DFT results

Calculations on KCa2(HPO4)(H2PO4)3·2H2O (P1) with DFT-r2SCAN yield a highest polar longitudinal frequency of 3624 cm-1.
With DFT-HSE06, we obtain for C12H14Cu3N16O6 (P-1) a sizes of the largest moments within atomic spheres (Cu) of 0.74 μB.
With DFT-PBEsol, we obtain for the AgCoZr4 (110) surface (#123) (9.0 Å film) a magnetic moment of 0.0 μB/atom.
With r²SCAN with HSE06 band edges, we obtain for a Li atom occupying a Mg lattice site in MgGeN2 (#8) (site 2a at 0.25 0 0.75) (remark: further charges may be stable) a zero phonon line (electron capture at charge 0) of 1.94 eV, a relaxation energy (electron capture at charge 0) of 0.58 eV, a mean phonon energy (electron capture at charge 0) of 64 meV, a lower bound on the Huang Rhys factor (electron capture at charge 0) of 9.1, a classical barrier to nonradiative capture (electron capture at charge 0) of 0.79 eV and an emission peak if radiative (electron capture at charge 0) of 1.36 eV.
With r²SCAN+rVV10, we obtain for glassy C-H-Si (35 at.% H and 10 at.% Si, balance C, 2.283 g/cm3) (remark: a learned potential made the glass; the glass is under strong stress) a Cahill-Pohl minimum thermal conductivity at 300 K of 1.9 W/(m K), a Cahill-Pohl minimum thermal conductivity at high temperature of 3.3 W/(m K), a longitudinal speed of sound of 10.5 km/s and a transverse speed of sound of 5.84 km/s.
Calculations on HgIn4SeTe2 (#10) with DFT-PBEsol yield a bulk modulus of 45 GPa.
With r²SCAN+rVV10, we obtain for ScAgNa2Cl6 (#146) an energy above hull of 11 meV/atom, a cohesive energy of 3.74 eV/atom and a density of 2.89 g/cm³.
Calculations on C14H18BrNO3S (#2) with r²SCAN+rVV10 yield a theoretical band gap of 4.0 eV.
Calculations on amorphous Si78N10C7H5 at 2.348 g/cm³ with r²SCAN with HSE06's shift (remark: a learned potential made the glass; this method failed a lab check: refractive index) yield a refractive index at 633 nm of 3.766.
Calculations on RhY3Ge3 (#12) with DFT-r2SCAN yield a reflectance (450 nm) of 44 %, a reflectance (550 nm) of 43 %, a reflectance (633 nm) of 41 % and a reflectance (650 nm) of 41 %.
Calculations on the AuIrLa2 (001) surface (#11) with DFT-r2SCAN yield a work function of 2.2 eV.
Calculations on a N atom occupying an O lattice site in SnTiO3 (#11) (site 2e at 0.31 0.25 0.39) with r²SCAN+rVV10 with HSE06 band edges (remark: further charges may be stable) yield a transition level below conduction band (+3/+2) of 3.00 eV, a transition level above valence band (+2/+1) of 0.23 eV, a transition level below conduction band (+2/+1) of 2.85 eV, a transition level above valence band (+1/-1) of 0.74 eV and a transition level below conduction band (+1/-1) of 2.35 eV.
Calculations on the S vacancy in AlZn2CuS4 (#121) with DD-RSH-CAM yield a transition level above valence band (+2/0) of 1.44 eV, a transition level below conduction band (+2/0) of 2.50 eV, a transition level above valence band (0/-1) of 3.10 eV, a transition level below conduction band (0/-1) of 0.84 eV, a transition level above valence band (-1/-2) of 3.68 eV and a transition level below conduction band (-1/-2) of 0.25 eV.
With DFT-r2SCAN, we obtain for the Ti3Zn2O8 (111) surface (#12) (outermost layer O, subsurface O and Ti) an outer atoms move out from slab middle (O) of 0.01 Å.
Calculations on Ag5AsO4F2 (#38) with r²SCAN+SOC (remark: The undoped crystal's own electrons and holes change the coefficient by 10 μV/K or more up to 10²⁰ per cm³ at 300 K, up to 10²⁰ at 600 K and up to 10²¹ at 900 K, and the second set's often at heavier doping and lower temperature too. Those values, of which some even have their sign reversed, hang on the gap, and on giving electrons and holes the same relaxation time. r2SCAN usually makes a gap too narrow. HSE06 gives these bands a gap of 1.15 eV) yield a undoped Seebeck coefficient with scattering by density of states (300 K) of -139 μV/K, a undoped Seebeck coefficient with scattering by density of states (600 K) of -110 μV/K and a undoped Seebeck coefficient with scattering by density of states (900 K) of -101 μV/K.
Calculations on Pt2AgS4 (#10) with r²SCAN+SOC yield a valence spin splitting of 0.00 meV, a valence spin splitting coefficient α of 0.00 eV Å, a conduction spin splitting of 0.00 meV and a conduction spin splitting coefficient α of 0.00 eV Å.